DFT results

r2SCAN gives Pd2Se (P63/mmc) a cell volume of 104.4 Å³ and a number of atoms in the cell of 6. rVV10 gives IrMnO$_4$ (No. 4) a cell volume (12 atoms) of 139.9 Å³ and a volume per atom of 11.66 Å³. r2SCAN gives Sc5Pt2Cu3Sn3Sb2 (C2) a cell volume of 615.9 Å³, a number of formula units Z of 2 and a volume per atom of 20.53 Å³. PBEsol predicts that BO$_4$SmSr (No. 38) has a cell volume of 193.8 Å³ and a number of atoms in the cell of 14. mBEEF predicts that BaLi$_4$Pt$_2$ (No. 139) has a cell volume (14 atoms) of 237.5 Å³. PBEsol gives Ge$_2$Hf$_3$N$_8$Si (No. 6) a cell volume of 195.8 Å³ and a number of formula units Z of 1. MACE-MPA-0 (machine-learned potential) gives Y3Lu2AlO9 (P31m) a cell volume (15 atoms) of 197.2 Å³. r2SCAN gives EuH$_3$Li (No. 221) a cell volume of 51.45 Å³ and a number of atoms in the cell of 5. r2SCAN predicts that Mn5Fe2 (C2/m) has a cell volume (14 atoms) of 186.8 Å³ and a volume per atom of 13.34 Å³. r²SCAN+rVV10 predicts that Bi$_2$Na$_3$SbSr$_3$ (No. 189) has a cell volume (Z = 1) of 292.8 Å³. HSE06+D3 predicts that CsNaTe (P4/nmm) has a cell volume of 222.9 Å³ and a number of atoms in the cell of 6. LAK predicts that GeO$_4$Ti (No. 216) has a cell volume (24 atoms) of 559.7 Å³ and a volume per atom of 23.32 Å³. PBE+D3(BJ) gives Pt$_3$Se$_{10}$Ti$_2$ (No. 164) a cell volume (Z = 1) of 308.4 Å³. HSE06 predicts that HfNaNbO$_6$Sr (No. 216) has a cell volume of 520.4 Å³ and a number of formula units Z of 4. PBE+D3(BJ) predicts that HfS$_4$Zr (No. 12) has a cell volume of 259.8 Å³, a number of atoms in the cell of 12 and a volume per atom of 21.65 Å³. PBEsol predicts that Al$_2$Gd (No. 191) has a cell volume of 62.37 Å³, a number of atoms in the cell of 3 and a volume per atom of 20.79 Å³. r2SCAN gives ScFeAs (Pnma) a cell volume of 190.9 Å³, a number of atoms in the cell of 12 and a volume per atom of 15.91 Å³. N12 gives Au$_4$In$_2$Sr (No. 139) a cell volume (Z = 2) of 297.9 Å³. rev-vdW-DF2 gives magnesium metagermanate (No. 51) a cell volume of 114.7 Å³ and a number of formula units Z of 2. rVV10 gives Cu$_2$HgS$_4$Ti (No. 121) a cell volume (16 atoms) of 335.5 Å³. r2SCAN predicts that B2 TcV has a cell volume (2 atoms) of 27.16 Å³ and a volume per atom of 13.58 Å³. PBEsol gives BiCZr$_3$ (No. 63) a cell volume (Z = 4) of 379.2 Å³. r2SCAN predicts that NbTaW$_6$ (No. 65) has a cell volume of 261.1 Å³, a number of formula units Z of 2 and a volume per atom of 16.32 Å³. HSEsol predicts that Cl$_3$HgTl (No. 62) has a cell volume of 552.6 Å³ and a number of atoms in the cell of 20.